We ran r²SCAN on HfTi3In3 (P63/m) and found that its Bader partial charge averaged over Hf sites is 0.85 e, its Bader partial charge averaged over Ti sites is 0.59 e and its Bader partial charge averaged over In sites is -0.88 e.